DFT results

compound; space group; theory; atomic volume [Å3/atom]
ZrNbW4; F-43m; DFT-PBEsol; 17.6